Calculated properties

formula & symmetry & system & functional & remark & result \\
\hline
RhF$_3$ (rhodium(III) fluoride) & R$\bar{3}$c & 300 K & r2SCAN & - & 50% thermal conductivity accumulation frequency at 100 nm grain size 97 cm^-1; 90% thermal conductivity accumulation frequency at 100 nm grain size 187 cm^-1 \\
Ba$_2$Se$_4$Si & P2$_1$/m & vanadium substitutional on Si & HSE06 & - & charge-state transition level (+/0) referenced to the VBM 0.81 eV; charge-state transition level (+/0) under the CBM 2.44 eV; charge-state transition level (0/-) referenced to the VBM 1.49 eV; charge-state transition level (0/-) under the CBM 1.76 eV; charge-state transition level (-/2-) referenced to the VBM 2.90 eV; charge-state transition level (-/2-) under the CBM 0.35 eV \\
C16H36Ag2N8O8 & P-1 & - & r2SCAN+rVV10 shifted to the HSE06 gap & - & long-wavelength refractive index 1.64; optical permittivity ε$_{opt}$ 2.69; refractive index n (λ = 589 nm) 1.66; optical anisotropy Δn in the long-wavelength limit 0.060; birefringence value (Δn) at λ = 589 nm 0.064; Abbe coefficient 57 \\
Al$_6$O$_{16}$Sr$_4$W & I$\bar{4}$3m & - & GW (G0W0@r2SCAN) & - & calculated bandgap energy 6.62 eV \\
NbO$_8$ScZr$_2$ & I$\bar{4}$ & - & mBEEF & doubtful: it includes the strain energy of another functional's geometry & heat of formation -3.52 eV per atom \\
GeSiO4 & Cmmm & temperature: 300, grain: 20 & Boltzmann equation in r2SCAN & - & Tr(κ$_L$)/3 at 300 K from DFT (r2SCAN) and the Boltzmann transport equation 52.34 W m⁻¹ K⁻¹; lattice thermal conductivity along the least conductive direction at 300 K (BTE, r2SCAN) 40.62 W m⁻¹ K⁻¹; anisotropy factor κ$_{lat}$(max)/κ$_{lat}$(min) at T = 300 K from the BTE with the r2SCAN meta-GGA 1.67; average frequency-normalised phonon linewidth at 300 K (Boltzmann transport, r2SCAN) 0.69 %; off-diagonal fraction κ$_{OD}$/κ$_L$ at 300 K (BTE, r2SCAN) 0.69 %; average lattice thermal conductivity at 300 K for a grain size of 20 nm (r2SCAN) 15.0 W m⁻¹ K⁻¹ \\
NiTi2S4 & C2/m & - & r2SCAN & - & atomic volume 16.3 Å^3/atom \\
AuCu$_8$Mn$_4$Ni$_3$ & P4mm & - & r2SCAN & not an altermagnet & current spin polarization P (maximized over direction) 0.00 %; largest altermagnetic band splitting 0.00 eV; average altermagnetic spin splitting 0.000 eV \\
MgZnSnSe4 & I-4 & - & r2SCAN+rVV10 and r2SCAN & - & effective longitudinal optical phonon frequency 28 meV \\
interface between Y$_2$In and c-BN(001) & - & - & r2SCAN with HSE06 band edges & this method failed its lab check & Schottky barrier height for electrons 3.28 eV; Schottky barrier height for holes 2.51 eV \\
Ag$_3$NiPt$_2$ & C2/m & - & WC & - & electronic DOS in a window of about ±0.2 eV centered on the Fermi energy 0.643 states/eV per atom \\
BBiO$_4$Sr & P2$_1$/c & - & r2SCAN shifted to the HSE06 gap & - & long-wavelength refractive index 1.95; optical permittivity ε$_{opt}$ 3.81; refractive index n (λ = 589 nm) 2.00; optical anisotropy Δn in the long-wavelength limit 0.075; birefringence value (Δn) at λ = 589 nm 0.084; Abbe coefficient 29 \\
AsCuSeSi & R3m & - & HSE06 & - & atomic volume 20.8 Å^3/atom \\
GaNi & C2/m & - & r2SCAN & - & maximum ρλ over the transport axes 22.7 ×10⁻¹⁶ Ω m² \\
Ag$_3$AuSSe & I2$_1$3 & antisite S on the Se sublattice (SSe), at the defect's most favorable μ limit & r2SCAN with HSE06 band edges & - & defect formation enthalpy with the Fermi energy at midgap -0.01 eV \\
AlCu$_4$Ga$_3$Te$_8$ & P1 & - & PBEsol & - & atomic volume 26.2 Å^3/atom \\
Ag$_3$GaIn$_4$La$_2$ & P$\bar{4}$m2 & - & r2SCAN & - & ε$_2$ at 0.5 eV excluding the intraband (Drude) term 72; ε$_2$ at 0.75 eV excluding the intraband (Drude) term 33; ε$_2$ at 1 eV excluding the intraband (Drude) term 22; ε$_2$ at 1.25 eV excluding the intraband (Drude) term 20; ε$_2$ at 1.5 eV excluding the intraband (Drude) term 27; ε$_2$ at 2 eV excluding the intraband (Drude) term 17 \\
BrCl$_2$K$_3$ & P$\bar{3}$m1 & - & r2SCAN+rVV10 & - & shortest K–Cl distance 3.13 Å; shortest K–Br distance 3.24 Å \\
AlMnRuTa & P4mm & - & r2SCAN & - & magnitude of the Mn spin magnetic moment with spin-orbit coupling 2.69 μ_B; magnitude of the Ru spin magnetic moment with spin-orbit coupling 0.16 μ_B \\
BiInO$_3$/SrHfO$_3$ heterojunction grown on BiInO$_3$(001) & - & - & a dielectric-dependent hybrid with spin–orbit coupling & - & VBO (first layer − the second layer) 1.126 eV; calculated band gap E$_g$ of the first layer 3.432 eV; calculated band gap E$_g$ of the second layer 6.436 eV \\
BeAs2 & P21/c & - & r2SCAN & - & mean atoms-in-molecules (AIM) charge on Be 1.56 e; mean atoms-in-molecules (AIM) charge on As -0.78 e \\
YPdIn2 & I4mm & - & r2SCAN & - & shear elastic modulus 44.8 GPa; E 115 GPa; transverse contraction ratio 0.29; ρ$_{calc}$ 8.11 g/cm³; bulk modulus under hydrostatic loading 90.2 GPa; universal anisotropy index A^U 0.16 \\
Al$_5$As$_7$Ga$_3$P & R3m & - & r2SCAN & - & directionally averaged hole effective mass (harmonic mean) 0.251 m_0 \\
Br$_2$F$_4$K$_2$V & Fmmm & - & r2SCAN+U & - & EFG V$_{zz}$ (K) -1.61 ×10²¹ V/m²; quadrupole asymmetry parameter for potassium 0.02; absolute value of eQV_zz/h at the potassium nucleus 2.35 MHz; maximum potassium nuclear quadrupole resonance (NQR) frequency 1.18 MHz; EFG V$_{zz}$ (V) -9.98 ×10²¹ V/m²; quadrupole asymmetry parameter for vanadium 0.14 \\
HINa$_2$S & P2$_1$/m & - & r2SCAN & - & B$_0$ 20 GPa \\
Ge$_2$La$_6$PSe$_3$ & C2/m & - & r2SCAN+rVV10 & metallic, and in good metals electrons carry most of the heat & K/μ 1.68; longitudinal elastic wave velocity (v$_l$) 4.55 km s⁻¹; shear wave velocity 2.62 km s⁻¹; average acoustic velocity 2.91 km s⁻¹; Debye temperature θ$_D$ 281 K; minimum lattice thermal conductivity 0.58 W m⁻¹ K⁻¹ \\
Co$_3$H$_2$K$_2$O$_{10}$V$_2$ & C2/m & 300 K & r2SCAN+U & - & a-axis phonon thermal conductivity κ$_{ph}$ 2.0 W m⁻¹ K⁻¹; κ$_L$ along b 4.0 W m⁻¹ K⁻¹; κ$_{lat}$ (c axis) 4.3 W m⁻¹ K⁻¹ \\
InGaN$_2$(100) [wurtzite (11-20)]/hexagonal CuAlO$_2$(10$\bar{1}$0) & - & - & r2SCAN+rVV10 with HSE06 band edges & - & VBO (film − the substrate) 1.20 eV; CBO (film − the substrate) -0.71 eV \\
BBeNbTa & Amm2 & - & r2SCAN & - & EFG V$_{zz}$ (B) -0.03 ×10²¹ V/m² \\
ordered Sc$_{0.25}$Al$_{0.75}$N & Amm2 & Cl at an interstitial site (Cl$_{\mathrm{i}}$) & r2SCAN, against HSE06's band edges & - & donor ionisation energy (E$_C$ − E$_D$) 1.44 eV; min(E$_T$ − E$_V$, E$_C$ − E$_T$) for the deepest defect level 1.44 eV; acceptor ionization energy ΔE$_A$ from the valence band edge 2.69 eV \\
rhombohedral yttrium oxide fluoride & - & Y-vacancy-assisted migration of Y-site La, q=-3 & r2SCAN & - & 2D migration barrier in the (0 0 1) plane 3.46 eV; maximum saddle-point energy of jumps in which the solute moves 3.13 eV; 3D migration energy E$_m$ (upper bound) 4.11 eV \\
Tl2MoCl6 & I4/mmm & - & r2SCAN+U+rVV10 & - & total magnetic moment per atom 0.00 Bohr magnetons per atom \\